Calculated properties

With r2SCAN+rVV10, we obtain for lithium zinc iodide (LiZnI₃) (P-1, no. 2) a layer ionisation energy of 6.63 eV, a layer electron affinity of 2.81 eV, a layer thickness between outermost nuclei of 4.26 Å, a layer spacing in the crystal of 7.15 Å and a shortest contact between layers of 4.08 Å.